antimonyl iodide [P2₁, #4] by r²SCAN with independent particles and HSE06's gap => abs. coeff. (350 nm) 24.34 per μm